{"compound": "CsAlO₂", "space_group": "Immm", "method": "DFT (r2SCAN)", "net moment [μB/atom]": 0.00}